Formula, Space group, System, Theory, Result
Cr₅Al, Cmmm, -, r2SCAN meta-GGA, chromium 3d occupation number per atom 5.1; DOS-weighted average of E − EF over occupied Cr 3d states -2.47 eV; aluminum 3p occupation number per atom 2.5; DOS-weighted average of E − EF over occupied Al 3p states -3.44 eV
ZrCoPt2, I4/mmm, "(100) surface, 7.8 Å film", v2-sregTM, net magnetization 0.34 μ_B/atom
HgP₂, P4₃2₁2, "O incorporated on the P sublattice (O_P), Wyckoff site 8b, x = 0.02, y = 0.02, z = 0.63", DD-RSH-CAM, E(+/-) - E_VBM 1.05 eV; E_CBM - E(+/-) 0.72 eV
CuSiSbS, R3m, -, DFT-LDA, E_f -0.20 eV per atom
Ti3O4, I4/mmm, -, HSE06 hybrid DFT, computed band gap 0.00 eV
Li₂B₆O₉F₂, Cc, -, r2SCAN meta-GGA, F_vib(50 K) 118 meV/atom; F_vib(100 K) 117 meV/atom; F_vib(200 K) 111 meV/atom; F_vib(298 K) 100 meV/atom; F_vib(600 K) 39 meV/atom; F_vib(1000 K) -89 meV/atom
Hf₂RhPd₃, P4mm, -, r2SCAN meta-GGA, mean atomic volume 16.6 Å3/atom
CuBe₂Cl₆, C2/c, -, r²SCAN+rVV10, conduction-band effective mass 13.00 m0
RbMn₃Sb₅, P6/mmm, -, r²SCAN+rVV10, principal component of the electric field gradient at the rubidium site 0.42 ×10²¹ V/m²; Rb-site field-gradient asymmetry parameter 0.00; magnitude of the Rb quadrupole coupling constant 1.35 MHz; highest Rb NQR frequency 0.673 MHz; principal component of the electric field gradient at the manganese site -5.50 ×10²¹ V/m²; Mn-site field-gradient asymmetry parameter 0.20
HfTi₅Fe₄Ni₂, I4/mmm, -, PET-OMat-S (machine-learned potential), incompressibility 160 GPa
SrCaSSe, R3m, -, DFT (PBEsol), computed widest DOS gap near the Fermi level EF 2.002 eV; computed E_gap (HOMO-LUMO) 2.002 eV
CaCo2Ga5, Immm, -, r2SCAN meta-GGA, nearest-neighbour bond length d(Co–Ga) 2.26 Å; nearest-neighbour bond length d(Ca–Ga) 3.25 Å